Within r²SCAN, orthorhombic Al1 Co2 Dy6 (Immm) is found to have a largest spin moment within a sphere without 4f moments of 0.80 μB.